Simulation summary

orthorhombic ZrFe (Cmcm)
functional: r²SCAN
states at the Fermi level per eV per atom of its element (Zr 4d): 0.96
states at the Fermi level per eV per atom of its element (Fe 3d): 0.64

orthorhombic bismuth (Pnma)
functional: r²SCAN+rVV10
states at the Fermi level per eV per atom of its element (Bi 6s): 0.026
states at the Fermi level per eV per atom of its element (Bi 6p): 0.24

hexagonal SrLaPt8B2 (P6/mmm)
functional: r²SCAN
states at the Fermi level per eV per atom of its element (Sr 4d): 0.14
states at the Fermi level per eV per atom of its element (La 5d): 0.20
states at the Fermi level per eV per atom of its element (La 4f): 0.027
states at the Fermi level per eV per atom of its element (Pt 5d): 0.28
states at the Fermi level per eV per atom of its element (B 2p): 0.16

tetragonal La2Pd3InSi4 (P-4m2)
functional: r²SCAN
states at the Fermi level per eV per atom of its element (La 5d): 0.46
states at the Fermi level per eV per atom of its element (La 4f): 0.093
states at the Fermi level per eV per atom of its element (Pd 4d): 0.19
states at the Fermi level per eV per atom of its element (In 5s): 0.036
states at the Fermi level per eV per atom of its element (In 5p): 0.12
states at the Fermi level per eV per atom of its element (Si 3p): 0.28

Mg5Ga4 (C2/m)
functional: r²SCAN
states at the Fermi level per eV per atom of its element (Ga 4s): 0.079
states at the Fermi level per eV per atom of its element (Ga 4p): 0.60

tetragonal CaRh2IrC (P4/mmm)
functional: r²SCAN
states at the Fermi level per eV per atom of its element (Ca 3d): 0.087
states at the Fermi level per eV per atom of its element (Rh 4d): 1.16
states at the Fermi level per eV per atom of its element (Ir 5d): 0.76
states at the Fermi level per eV per atom of its element (C 2p): 0.058

hexagonal CaZnGe (P63/mmc)
functional: r²SCAN
states at the Fermi level per eV per atom of its element (Ca 3d): 0.15
states at the Fermi level per eV per atom of its element (Zn 3d): 0.002
states at the Fermi level per eV per atom of its element (Ge 4s): 0.001
states at the Fermi level per eV per atom of its element (Ge 4p): 0.043

hexagonal V5P3N (P63/mcm)
functional: r²SCAN
states at the Fermi level per eV per atom of its element (V 3d): 0.96
states at the Fermi level per eV per atom of its element (P 3p): 0.054
states at the Fermi level per eV per atom of its element (N 2p): 0.058

face-centered cubic lead
functional: r²SCAN
states at the Fermi level per eV per atom of its element (Pb 6s): 0.056
states at the Fermi level per eV per atom of its element (Pb 6p): 0.42

hexagonal ScMgAl (P63/mmc)
functional: r²SCAN
states at the Fermi level per eV per atom of its element (Sc 3d): 1.33
states at the Fermi level per eV per atom of its element (Al 3p): 0.54

orthorhombic LaCuSi3 (Cmmm)
functional: r²SCAN
states at the Fermi level per eV per atom of its element (La 5d): 0.25
states at the Fermi level per eV per atom of its element (La 4f): 0.093
states at the Fermi level per eV per atom of its element (Cu 3d): 0.071
states at the Fermi level per eV per atom of its element (Si 3p): 0.17

monoclinic SrAuIn2 (P21/m)
functional: r²SCAN
states at the Fermi level per eV per atom of its element (Sr 4d): 0.41
states at the Fermi level per eV per atom of its element (Au 5d): 0.073
states at the Fermi level per eV per atom of its element (In 5s): 0.037
states at the Fermi level per eV per atom of its element (In 5p): 0.43

hexagonal Gd3CuAl3Ge2 (P-62m)
functional: r²SCAN
states at the Fermi level per eV per atom of its element (Gd 5d): 0.57
states at the Fermi level per eV per atom of its element (Gd 4f): 0.037
states at the Fermi level per eV per atom of its element (Cu 3d): 0.16
states at the Fermi level per eV per atom of its element (Al 3p): 0.22
states at the Fermi level per eV per atom of its element (Ge 4s): 0.021
states at the Fermi level per eV per atom of its element (Ge 4p): 0.26

Zr2Rh2Ge (C2/c)
functional: r²SCAN
states at the Fermi level per eV per atom of its element (Zr 4d): 0.74
states at the Fermi level per eV per atom of its element (Rh 4d): 0.36
states at the Fermi level per eV per atom of its element (Ge 4s): 0.016
states at the Fermi level per eV per atom of its element (Ge 4p): 0.33

monoclinic Y4Pd2Ga5 (P2/m)
functional: r²SCAN
states at the Fermi level per eV per atom of its element (Y 4d): 0.68
states at the Fermi level per eV per atom of its element (Pd 4d): 0.12
states at the Fermi level per eV per atom of its element (Ga 4s): 0.034
states at the Fermi level per eV per atom of its element (Ga 4p): 0.43

tetragonal Sc4TiN5 (I4/mmm)
functional: r²SCAN
states at the Fermi level per eV per atom of its element (Sc 3d): 0.14
states at the Fermi level per eV per atom of its element (Ti 3d): 0.71
states at the Fermi level per eV per atom of its element (N 2p): 0.053

Ni5RhPt4 (P4/mmm)
functional: r²SCAN
states at the Fermi level per eV per atom of its element (Ni 3d): 1.15
states at the Fermi level per eV per atom of its element (Rh 4d): 0.80
states at the Fermi level per eV per atom of its element (Pt 5d): 0.51

hexagonal Ce12Re5C15 (P-62m)
functional: r²SCAN
states at the Fermi level per eV per atom of its element (Ce 5d): 0.23
states at the Fermi level per eV per atom of its element (Ce 4f): 1.30
states at the Fermi level per eV per atom of its element (Re 5d): 0.34
states at the Fermi level per eV per atom of its element (C 2p): 0.070

orthorhombic Nb12PtAu3 (Pmmm)
functional: r²SCAN
states at the Fermi level per eV per atom of its element (Nb 4d): 1.68
states at the Fermi level per eV per atom of its element (Pt 5d): 0.52
states at the Fermi level per eV per atom of its element (Au 5d): 0.33

orthorhombic V2RhPt5 (Pbam)
functional: r²SCAN
states at the Fermi level per eV per atom of its element (V 3d): 1.49
states at the Fermi level per eV per atom of its element (Rh 4d): 0.91
states at the Fermi level per eV per atom of its element (Pt 5d): 0.64

CrW3S8 (P-6m2)
functional: r²SCAN+rVV10
states at the Fermi level per eV per atom of its element (Cr 3d): 0.52
states at the Fermi level per eV per atom of its element (W 5d): 0.033
states at the Fermi level per eV per atom of its element (S 3p): 0.043

Ce6PaS12 (R-3)
functional: r²SCAN+rVV10
states at the Fermi level per eV per atom of its element (Ce 5d): 0.015
states at the Fermi level per eV per atom of its element (Ce 4f): 3.26
states at the Fermi level per eV per atom of its element (Pa 6d): 0.055
states at the Fermi level per eV per atom of its element (Pa 5f): 0.15
states at the Fermi level per eV per atom of its element (S 3p): 0.016

monoclinic CoRh2Ga8 (C2/m)
functional: r²SCAN
states at the Fermi level per eV per atom of its element (Co 3d): 0.68
states at the Fermi level per eV per atom of its element (Rh 4d): 0.53
states at the Fermi level per eV per atom of its element (Ga 4s): 0.043
states at the Fermi level per eV per atom of its element (Ga 4p): 0.21

orthorhombic VNiGe (Pnma)
functional: r²SCAN
states at the Fermi level per eV per atom of its element (V 3d): 0.26
states at the Fermi level per eV per atom of its element (Ni 3d): 0.13
states at the Fermi level per eV per atom of its element (Ge 4s): 0.002
states at the Fermi level per eV per atom of its element (Ge 4p): 0.044

monoclinic BaCeBeSe4 (P21/m)
functional: r²SCAN+rVV10
states at the Fermi level per eV per atom of its element (Ba 5d): 0.009
states at the Fermi level per eV per atom of its element (Ce 5d): 0.022
states at the Fermi level per eV per atom of its element (Ce 4f): 2.34
states at the Fermi level per eV per atom of its element (Se 4p): 0.074

triclinic Sr2RhZrO6 (P-1)
functional: r²SCAN
states at the Fermi level per eV per atom of its element (Sr 4d): 0.048
states at the Fermi level per eV per atom of its element (Rh 4d): 2.07
states at the Fermi level per eV per atom of its element (Zr 4d): 0.029
states at the Fermi level per eV per atom of its element (O 2p): 0.25

Ni12Cu2Si7 (P-6)
functional: r²SCAN
states at the Fermi level per eV per atom of its element (Ni 3d): 0.36
states at the Fermi level per eV per atom of its element (Cu 3d): 0.071
states at the Fermi level per eV per atom of its element (Si 3p): 0.21

monoclinic Y4Bi2AsTe (P2/m)
functional: r²SCAN+rVV10
states at the Fermi level per eV per atom of its element (Y 4d): 0.41
states at the Fermi level per eV per atom of its element (Bi 6s): 0.002
states at the Fermi level per eV per atom of its element (Bi 6p): 0.087
states at the Fermi level per eV per atom of its element (As 4s): 0.003
states at the Fermi level per eV per atom of its element (As 4p): 0.056
states at the Fermi level per eV per atom of its element (Te 5s): 0.004

triclinic CoCl3F4 (P-1)
functional: r²SCAN+U+rVV10
states at the Fermi level per eV per atom of its element (Co 3d): 0.090
states at the Fermi level per eV per atom of its element (Cl 3p): 0.39
states at the Fermi level per eV per atom of its element (F 2p): 0.062

ThCr2Si2-type SrCo2P2
functional: r²SCAN
states at the Fermi level per eV per atom of its element (Sr 4d): 0.32
states at the Fermi level per eV per atom of its element (Co 3d): 0.60
states at the Fermi level per eV per atom of its element (P 3p): 0.31

monoclinic La2Ru2Si2C (C2/m)
functional: r²SCAN
states at the Fermi level per eV per atom of its element (La 5d): 0.46
states at the Fermi level per eV per atom of its element (La 4f): 0.064
states at the Fermi level per eV per atom of its element (Ru 4d): 0.40
states at the Fermi level per eV per atom of its element (Si 3p): 0.24
states at the Fermi level per eV per atom of its element (C 2p): 0.12

orthorhombic SrLa4Sb5 (Immm)
functional: r²SCAN+rVV10
states at the Fermi level per eV per atom of its element (Sr 4d): 0.22
states at the Fermi level per eV per atom of its element (La 5d): 0.18
states at the Fermi level per eV per atom of its element (La 4f): 0.099
states at the Fermi level per eV per atom of its element (Sb 5s): 0.003
states at the Fermi level per eV per atom of its element (Sb 5p): 0.70